DFT results

r2SCAN gives the H interstitial in Ni$_7$Ga (Fm-3m, #225) a binding energy of a single interstitial H atom of 0.11 eV, a lattice volume expansion due to a single hydrogen interstitial of 2.4 Å3, a change in total cell magnetisation on addition of one hydrogen atom of -0.27 Bohr magnetons and a net moment loss −ΔM on addition of one H atom of 0.27 Bohr magnetons.